crystal	space group	functional	computed band gap with SOC [eV]
ZrTi2AuN	P4/mmm	DFT (r2SCAN)	0.00
FeCoSn4	I422, tetragonal	DFT (r2SCAN)	0.00
HfTa2AlC2	P63/mmc	DFT (r2SCAN)	0.00
La4Bi4O3S8F	I-42m, tetragonal	r²SCAN+rVV10	0.00